Ti-Mn-Co compound TiMn5Co6 (Immm)
functional: DFT-r2SCAN
mean Ti Bader volume: 9.0 Å³
mean Mn Bader volume: 10.9 Å³
mean Co Bader volume: 13.0 Å³